1. Sr3SF3 in R-3: r2SCAN mean Bader atomic volume of strontium 19.7 Å3, mean Bader atomic volume of sulfur 34.9 Å3, mean Bader atomic volume of fluorine 16.8 Å3
2. orthorhombic Cu5Pd5Y2 in Pmmm, #47: r2SCAN mean Bader atomic volume of yttrium 15.9 Å3, mean Bader atomic volume of palladium 19.1 Å3, mean Bader atomic volume of copper 13.3 Å3
3. rhombohedral Ga2SrSb2O7 in R32, #155: r2SCAN mean Bader atomic volume of strontium 18.6 Å3, mean Bader atomic volume of gallium 8.8 Å3, mean Bader atomic volume of antimony 23.5 Å3, mean Bader atomic volume of oxygen 17.1 Å3
4. rhombohedral CaTl2P2O6 in R-3m, #166: r2SCAN mean Bader atomic volume of thallium 27.0 Å3, mean Bader atomic volume of calcium 11.7 Å3, mean Bader atomic volume of phosphorus 5.3 Å3, mean Bader atomic volume of oxygen 15.7 Å3
5. monoclinic Ba3B2S6 in C2/m, #12: r²SCAN+rVV10 mean Bader atomic volume of barium 27.4 Å3, mean Bader atomic volume of boron 4.3 Å3, mean Bader atomic volume of sulfur 32.3 Å3
6. tetragonal AuRhCa2 in P4/mmm, #123: r2SCAN mean Bader atomic volume of calcium 13.2 Å3, mean Bader atomic volume of rhodium 28.7 Å3, mean Bader atomic volume of gold 31.1 Å3
7. orthorhombic W3Al2O12 in Pbcn, #60: r2SCAN mean Bader atomic volume of aluminum 3.2 Å3, mean Bader atomic volume of tungsten 11.9 Å3, mean Bader atomic volume of oxygen 17.3 Å3
8. orthorhombic RhNiVNb in Pmmm, #47: r2SCAN mean Bader atomic volume of niobium 13.5 Å3, mean Bader atomic volume of vanadium 10.4 Å3, mean Bader atomic volume of nickel 13.4 Å3, mean Bader atomic volume of rhodium 17.8 Å3
9. trigonal GaZn6Au10 in P-31m, #162: r2SCAN mean Bader atomic volume of gold 19.9 Å3, mean Bader atomic volume of zinc 11.3 Å3, mean Bader atomic volume of gallium 13.4 Å3
10. MgNi2IrC in P4/mmm: r2SCAN mean Bader atomic volume of magnesium 5.3 Å3, mean Bader atomic volume of nickel 12.8 Å3, mean Bader atomic volume of iridium 20.4 Å3, mean Bader atomic volume of carbon 7.8 Å3
11. monoclinic Rb2SHBr in P21/m, #11: r²SCAN+rVV10 mean Bader atomic volume of rubidium 29.6 Å3, mean Bader atomic volume of hydrogen 8.0 Å3, mean Bader atomic volume of sulfur 40.0 Å3, mean Bader atomic volume of bromine 48.2 Å3
12. cubic Rh2CdS4 in Fd-3m, #227: r2SCAN mean Bader atomic volume of cadmium 20.7 Å3, mean Bader atomic volume of rhodium 14.3 Å3, mean Bader atomic volume of sulfur 20.8 Å3
13. orthorhombic Ga7Pd2Y3 in Cmmm, #65: r2SCAN mean Bader atomic volume of yttrium 16.1 Å3, mean Bader atomic volume of palladium 22.8 Å3, mean Bader atomic volume of gallium 19.7 Å3
14. monoclinic RuMnP in P21/c, #14: r2SCAN mean Bader atomic volume of manganese 9.6 Å3, mean Bader atomic volume of ruthenium 14.7 Å3, mean Bader atomic volume of phosphorus 13.5 Å3
15. tetragonal CaSr2 in I4/mmm, #139: r2SCAN mean Bader atomic volume of strontium 43.6 Å3, mean Bader atomic volume of calcium 68.8 Å3
16. NaPO3NH3 in P63: r2SCAN mean Bader atomic volume of sodium 8.2 Å3, mean Bader atomic volume of phosphorus 3.2 Å3, mean Bader atomic volume of oxygen 17.8 Å3, mean Bader atomic volume of nitrogen 14.3 Å3, mean Bader atomic volume of hydrogen 2.2 Å3
17. tetragonal PaRbSeS2 in P4/mmm, #123: r²SCAN+rVV10 mean Bader atomic volume of rubidium 28.9 Å3, mean Bader atomic volume of protactinium 18.9 Å3, mean Bader atomic volume of selenium 36.9 Å3, mean Bader atomic volume of sulfur 32.8 Å3
18. orthorhombic Bi2Sc5As2 in Cmce, #64: r2SCAN mean Bader atomic volume of scandium 12.6 Å3, mean Bader atomic volume of bismuth 41.3 Å3, mean Bader atomic volume of arsenic 29.7 Å3
19. monoclinic YSbO4 in P21/c, #14: r2SCAN mean Bader atomic volume of yttrium 12.3 Å3, mean Bader atomic volume of antimony 9.0 Å3, mean Bader atomic volume of oxygen 13.4 Å3
20. orthorhombic CuY4Se3 in Cmmm, #65: r2SCAN mean Bader atomic volume of yttrium 16.4 Å3, mean Bader atomic volume of copper 30.7 Å3, mean Bader atomic volume of selenium 31.8 Å3
21. monoclinic Cs6HCl2F3 in C2/m, #12: r²SCAN+rVV10 mean Bader atomic volume of cesium 37.9 Å3, mean Bader atomic volume of hydrogen 22.7 Å3, mean Bader atomic volume of chlorine 36.6 Å3, mean Bader atomic volume of fluorine 18.6 Å3
22. SrCa2Ni2 in C2/c: r2SCAN mean Bader atomic volume of strontium 24.0 Å3, mean Bader atomic volume of calcium 23.0 Å3, mean Bader atomic volume of nickel 34.9 Å3
23. monoclinic SbP5O15 in P21/m, #11: r²SCAN+rVV10 mean Bader atomic volume of antimony 8.5 Å3, mean Bader atomic volume of phosphorus 3.0 Å3, mean Bader atomic volume of oxygen 16.0 Å3
24. hexagonal RhEr2Si3 in P63/mmc, #194: r2SCAN mean Bader atomic volume of erbium 15.4 Å3, mean Bader atomic volume of rhodium 22.6 Å3, mean Bader atomic volume of silicon 19.1 Å3